Simulation summary

formula; symmetry; case; theory; remark; result
SrTeO3·H2O; #14; hole transport; r2SCAN+SOC; The holes are so heavy that they may hop rather than move in bands, which the calculation assumes; "maximum power factor per unit relaxation time (PF/τ) at 300 K 6.7 ×10¹⁰ W/(m K² s); maximum power factor per unit relaxation time (PF/τ) at 600 K 7.9 ×10¹⁰ W/(m K² s); maximum power factor per unit relaxation time (PF/τ) at 900 K 8.0 ×10¹⁰ W/(m K² s)"
SrYCuFeO5; #99; -; r2SCAN+U; -; "largest local moment 3.72 μ_B; magnetisation μ0M 0.00 T; magnetic energy difference ΔE = E_other − EFM (lowest-energy other order) -127 meV per magnetic atom"